Calculated properties

MACE-MPA-0+D3(BJ) (machine-learned potential) run on As2 In3 Sb1 (Cmc2_1, No. 36) finished: unit-cell volume = 732.8 Å³, number of atoms in the cell = 24